Simulation summary

MACE-MPA-0 (machine-learned potential) gives Pb3Nb2TiO9 [P-3m1] a cell volume V of 203.0 Å³, a number of atoms in the cell of 15 and a volume per atom of 13.54 Å³.

PBE gives Cr3Si-type OsMo₃ a cell volume V (Z = 2) of 123.9 Å³.

r2SCAN gives CuGa2AsS2 [I-4m2] a cell volume V (Z = 2) of 239.8 Å³ and a volume per atom of 19.98 Å³.

SevenNet-l3i5 (machine-learned potential) gives cadmium aluminum oxide [#111] a cell volume V of 94.99 Å³ and a number of formula units Z of 1.

r2SCAN predicts that CeCu2Si2 [I4/mmm] has a cell volume V of 164.0 Å³ and a number of atoms in the cell of 10.

r2SCAN gives AlInSe₃ [#169] a cell volume V (30 atoms) of 818.4 Å³.

r²SCAN+rVV10 gives SrCs₃Br₅ [#15] a cell volume V of 4536 Å³, a number of atoms in the cell of 108 and a volume per atom of 42.00 Å³.

PBEsol gives RuGe [#221] a cell volume V (2 atoms) of 27.01 Å³.

r2SCAN gives Cu₂Ge₂STe₃ [#160] a cell volume V (hexagonal axes) of 514.5 Å³, a number of formula units Z of 3 and a volume per atom of 21.44 Å³.

SevenNet-l3i5 (machine-learned potential) predicts that Ni₄Pt₂RuCo [#47] has a cell volume V of 100.3 Å³ and a number of formula units Z of 1.

PET-OMat-S (machine-learned potential) gives SnSi₅Ge₆ [#21] a cell volume V of 554.0 Å³, a number of formula units Z of 2 and a volume per atom of 23.08 Å³.

PBEsol gives monoclinic copper germanium sulphide a cell volume V (Z = 4) of 430.6 Å³.

MACE-MPA-0 (machine-learned potential) predicts that PbSnO3 [Amm2] has a cell volume V (Z = 2) of 143.4 Å³ and a volume per atom of 14.34 Å³.

PBEsol predicts that AgCo₂Ru₂ [#107] has a cell volume V of 127.4 Å³ and a number of formula units Z of 2.

r²SCAN+rVV10 predicts that CBr₃F₃Ge [#12] has a cell volume V (Z = 4) of 756.8 Å³.

PET-MAD-S 1.6+D3(BJ) (machine-learned potential) predicts that InPt₂Ti₂Sb [#122] has a cell volume V (24 atoms) of 467.4 Å³.

PBEsol gives Zr4GaSi [I422] a cell volume V (Z = 2) of 231.3 Å³.

r²SCAN+rVV10 gives TaCs₂I₄Cl₂ [#12] a cell volume V (Z = 2) of 696.2 Å³ and a volume per atom of 38.68 Å³.

r²SCAN+rVV10 predicts that C₂₀H₁₅N₃O [#2] has a cell volume V (78 atoms) of 749.6 Å³.

LDA predicts that CuSr₂O₂Br [#166] has a cell volume V (hexagonal axes, 18 atoms) of 374.9 Å³.

r²SCAN+rVV10 predicts that Cu₂Ge₂MoTe₅ [#2] has a cell volume V (Z = 2) of 500.4 Å³.

rVV10 predicts that elemental chlorine [#14] has a cell volume V (4 atoms) of 104.7 Å³.

HSE06 gives Ni₄BaO₈ [#166] a cell volume V (hexagonal axes) of 526.9 Å³ and a number of formula units Z of 3.

r2SCAN gives Pt₄₈B₂₅N₂₀ [#81] a cell volume V (93 atoms) of 1028 Å³.